Computed values

U₂Pu₃NbN₆ in C2/m by r2SCAN meta-GGA -> net magnetic moment 1.1 μB/atom
LaY2Fe8Ni in R3m by GGA-PBEsol -> net magnetic moment 1.3 μB/atom
Sc₄Zr₂Cr₂ON in I4/mmm by GGA-PBEsol -> net magnetic moment 0.5 μB/atom
Sr₅Mg₂ in C2/c by r2SCAN meta-GGA -> net magnetic moment 0.0 μB/atom
schreibersite (triiron phosphide) by rev-vdW-DF2 -> net magnetic moment 1.4 μB/atom; vs lab value: saturation moment per atom = 1.38 μB
Cr₅Si₃B in P6₃/mcm by r2SCAN meta-GGA -> net magnetic moment 0.6 μB/atom
Cs₂SrPu₃O₁₂ in P1̄ by r2SCAN+U -> net magnetic moment 0.1 μB/atom
Fe₄Pt₂Pd₃ in C2/m by HLE17 -> net magnetic moment 1.6 μB/atom
AgTcF₆ in R3̄ by r2SCAN meta-GGA -> net magnetic moment 0.2 μB/atom
KYbSiS4 in P21 by r2SCAN+D3 (remark: in its own antiferromagnetic order) -> net magnetic moment 0.0 μB/atom
Mg₂MnPd₃ in C2/m by r2SCAN meta-GGA -> net magnetic moment 0.0 μB/atom
NiSnSbO₆ in C2/c by r2SCAN+U -> net magnetic moment 0.0 μB/atom
NpHBr6 in C2/m by r2SCAN+rVV10 -> net magnetic moment 0.0 μB/atom
ThCr2Si2-type LaCo2P2 in I4/mmm by DFT-LDA -> net magnetic moment 0.2 μB/atom; vs lab value: saturation moment per atom = 0.156 μB (tetragonal, magnetic measurement)
AuInGa₂O₆ in Cmmm by r2SCAN meta-GGA -> net magnetic moment 0.0 μB/atom
Hf₂MnNi₃ in P6₃/mmc by r2SCAN meta-GGA -> net magnetic moment 0.0 μB/atom
Co2Cu5 in I4/mmm by r2SCAN meta-GGA -> net magnetic moment 0.5 μB/atom
HfFeAs in Pnma by r2SCAN meta-GGA -> net magnetic moment 0.0 μB/atom
CoNi4Cu3 in P1 by HSE06 hybrid DFT -> net magnetic moment 0.7 μB/atom
K3Ta12O31 in Pm by r2SCAN meta-GGA -> net magnetic moment 0.0 μB/atom
MnNi₁₅Sn₄ in P4/mmm by r2SCAN meta-GGA -> net magnetic moment 0.3 μB/atom
BeGeN₂ in Pbam by r2SCAN meta-GGA -> net magnetic moment 0.0 μB/atom
thallium manganese trichloride (TlMnCl₃) in Pnma by r2SCAN+U -> net magnetic moment 0.0 μB/atom
Sr₃SnOSe₄ in Cmcm by r2SCAN meta-GGA -> net magnetic moment 0.0 μB/atom
Nb3WFe2 in P4/mmm, spins alternating (100) planes by GGA-PBEsol -> net magnetic moment 0.0 μB/atom
CdV₂(P₂O₇)₂ in P1̄ by r2SCAN+U -> net magnetic moment 0.2 μB/atom
IrCo₇ in Fm3̄m, in the unit cell of IrRh₇ by GGA-PBEsol -> net magnetic moment 1.7 μB/atom
BAs₃O₆ in P2₁ by r2SCAN meta-GGA -> net magnetic moment 0.0 μB/atom
PtWCl6 in R-3 by r2SCAN+rVV10 -> net magnetic moment 0.0 μB/atom
Nb₄MnRu₅ in C2/m by r2SCAN meta-GGA -> net magnetic moment 0.3 μB/atom
Tc₃N in P6₃22 by r2SCAN meta-GGA -> net magnetic moment 0.0 μB/atom
Rb₄Ce₃ScSe₈ in R3̄m by r2SCAN+rVV10 -> net magnetic moment 0.2 μB/atom